Calculated properties

formula, space group, method, remark, result
orthorhombic TiCuZnSn, Pmmm, r2SCAN meta-GGA, -, E_hull 45 meV per atom; cohesive energy of the solid 3.52 eV/atom; DOS at the Fermi level 0.40 per eV per atom; bare Sommerfeld coefficient 3.76 mJ/(mol K²); density 7.72 g/cc; formation energy per atom including spin-orbit coupling -0.194 eV/atom
orthorhombic Dy2Ni3Si5, Ibam, r2SCAN meta-GGA, -, E_hull 0.0 meV per atom; DOS at the Fermi level 0.24 per eV per atom; bare Sommerfeld coefficient 5.6 mJ/(mol K²); density 7.20 g/cc
glassy Si38Zr62, -, r2SCAN meta-GGA, a learned potential made the glass, DOS at the Fermi level 0.66 per eV per atom; bare electronic specific heat coefficient 1.9 ×10⁻⁴ k_B/K per atom
triclinic Ag3AuIn2(SO4)6, P-1, "r2SCAN, quasi-harmonic to first order, at constant pressure, with the electrons' part, if any", -, Cp(300 K) from r2SCAN 608 J/(mol K)
defect chalcopyrite ZnAl2Se4, -, "r2SCAN, harmonic, at constant volume", -, CV(298 K) from r2SCAN harmonic phonons 158.9 J/(mol K)
orthorhombic PtZn2, Pnma, r2SCAN meta-GGA, -, E_hull 13 meV per atom; cohesive energy of the solid 3.37 eV/atom; DOS at the Fermi level 0.22 per eV per atom; bare Sommerfeld coefficient 1.56 mJ/(mol K²); density 12.71 g/cc; formation energy per atom including spin-orbit coupling -0.475 eV/atom
tetragonal V2Al, I4/mmm, PBEsol+DMFT, -, γ 7.653 mJ/(mol K²)
orthorhombic ZnMn2SiS5, Cmm2, "PET-OMat, harmonic, on a structure that the potential relaxed and DFT didn't", -, "upper-to-lower edge frequency ratio of the lowest phonon band gap (machine-learning potential, 1 if no gap) 1.15; ZPE (MLIP) 42.6 meV per atom; vibrational entropy at 298 K from a machine-learning potential 258.3 J/(mol K)"